Computed values

According to r²SCAN, TiV2C2 (Fddd, orthorhombic) has a unit-cell volume (Z = 16) of 870.4 Å³.

At the PBEsol level, hcp magnesium metal shows a cell volume V (2 atoms) of 45.05 Å³ and a volume per atom of 22.52 Å³.

At the r2SCAN+D3(BJ) level, In2AsPSe8 (P1) shows a unit cell volume of 339.0 Å³ and a number of formula units Z of 1.

At the PBE level, TaReB3 (Cmcm, orthorhombic) shows a unit cell volume of 193.0 Å³ and a number of atoms in the cell of 20.